DFT results

CrAl in Cmcm was studied in HSE06 (remark: doubtful: it relaxed to a cell whose proportions differ from the given one's by over 8%; another spin order may be lower), where its magnetic moment equals 4.00 μB per formula unit.

Mn$_2$Ir$_3$Ge in P6$_3$/mmc was studied in r²SCAN (remark: not the ground state), where its magnetic moment equals 8.84 μB per formula unit.

AgTaSe$_3$ in Cmcm was studied in r2SCAN+rVV10, where its magnetic moment equals 0.00 μB per formula unit.

Within r2SCAN+U+rVV10, NiCl3 in P-1 is found to have a magnetic moment of 0.00 μB per formula unit.

Within r²SCAN, Ag$_4$TeO$_5$ in C2/c is found to have a magnetic moment of 0.00 μB per formula unit.

Within r²SCAN, Fe$_4$B in P-42$_1$c is found to have a magnetic moment of 10.49 μB per formula unit.

Within r2SCAN+rVV10, LiInSe in R-3m is found to have a magnetic moment of 0.00 μB per formula unit.

Within HSE06+D3, CuI in Pnma is found to have a magnetic moment of 0.00 μB per formula unit.